Mg(SH)I [#186]
functional: r²SCAN+rVV10
total magnetic moment: 0.00 μB/formula unit

LaZrSbO$_{6}$ [#149]
functional: r2SCAN
magnetic moment per formula unit: 0.00 μB

Be$_{3}$Mn$_{3}$Se$_{4}$Te$_{2}$ [#156]
functional: r²SCAN+rVV10
remark: not the ground state
total spin moment: 14.89 μB/formula unit

Sc$_{2}$MnNi$_{3}$ [#65]
functional: MGGAC
remark: another spin order may be lower
net moment per formula unit: 5.00 μB

BaHfSi3O9 [P-6c2]
functional: r2SCAN
total magnetization per formula unit: 0.00 μB

SrIrSn [#189]
functional: r2SCAN
total magnetic moment: 0.00 μB per formula unit

Sc$_{2}$Os$_{3}$Co$_{2}$C$_{4}$ [#55]
functional: PBE
net moment per formula unit: 0.00 μB

NdCu2Ge2 [I4/mmm]
functional: HSE06
remark: other calculations of this phase find no net moment
magnetic moment: 3.06 μB per formula unit

Rb$_{3}$Y$_{3}$PuTe$_{8}$ [#166]
functional: r²SCAN+rVV10
net magnetic moment: 0.00 μB per formula unit

YTi$_{7}$Nb$_{8}$C$_{16}$ [#2]
functional: r2SCAN
magnetic moment per formula unit: 0.00 μB

ReB$_{6}$ [#187]
functional: PBEsol
total magnetization per formula unit: 0.00 μB

FeNiP$_{2}$S$_{6}$ [#5]
functional: vdW-DF-cx
remark: other calculations of this phase find no net moment
net moment per formula unit: 2.04 μB

LiPuO$_{2}$(PO$_{4}$) [#2]
functional: r²SCAN+U
total magnetic moment: 2.00 μB per formula unit

Mg$_{2}$VSe$_{4}$F [#6]
functional: r²SCAN+rVV10
remark: the magnetic order is undecided
total spin moment: 1.0 μB/formula unit

FeRh$_{5}$Pt$_{2}$ [#139]
functional: r2SCAN
magnetic moment per formula unit: 0.00 μB

KCeAgTe$_{3}$ [#11]
functional: r²SCAN+rVV10
total spin moment: 0.00 μB per formula unit

Ba11Cd8Bi14 [C2/m]
functional: r2SCAN
total magnetic moment: 0.00 μB per formula unit

MnPt$_{2}$Ni$_{9}$ [#164]
functional: r2SCAN
remark: another spin order may be lower
total spin moment: 11.31 μB per formula unit

NaYCu$_{2}$O$_{4}$ [#11]
functional: r²SCAN+rVV10
net moment: 0.00 μB/formula unit

MnAl (manganese aluminum) [#221]
functional: PBEsol
remark: another spin order may be lower
magnetic moment per formula unit: 1.85 μB

Er5CuS4 [C2/m]
functional: r²SCAN+rVV10
remark: 4f moments left out
total spin moment per formula unit: 0.00 μB

Mg$_{2}$Ga$_{5}$ [#139]
functional: r2SCAN
magnetic moment: 0.00 μB/formula unit

LuBi$_{3}$O$_{4}$Se$_{2}$ [#8]
functional: HSE06+D3
total spin moment: 0.00 μB/formula unit

Sc$_{2}$CoGa [#225]
functional: LDA
remark: not the ground state
total spin moment: 0.00 μB per formula unit

SiSe (silicon monoselenide) [#62]
functional: rev-vdW-DF2
magnetic moment: 0.00 μB per formula unit

PtTe$_{2}$ (platinum ditelluride) [#166]
functional: r²SCAN+rVV10
total spin moment per formula unit: 0.00 μB

Nb$_{3}$Mo$_{2}$ [#139]
functional: r²SCAN+rVV10
magnetic moment per formula unit: 0.00 μB

Hf$_{2}$BCl$_{2}$ [#164]
functional: r²SCAN+rVV10
magnetic moment: 0.00 μB per formula unit

Ca$_{2}$AsI [#166]
functional: HSE06+D3
total magnetic moment: 0.00 μB/formula unit

MoCrFe [#74]
functional: r2SCAN
magnetic moment: 0.00 μB/formula unit

Sr$_{2}$Ti$_{3}$O$_{8}$ [#12]
functional: r2SCAN
magnetic moment: 0.00 μB/formula unit

full-Heusler Ni$_{2}$TiIn
functional: r²SCAN+D3
magnetic moment per formula unit: 0.00 μB